Computed values

Y2O2Se (P-3m1)
functional: a model fitted to full electron-phonon transport (PBEsol, on bands fitted to HSE06's, with spin-orbit coupling)
optimised power factor S²σ for hole doping (directional mean, model calibrated on full matrix elements): 3.4 μW/(cm K²)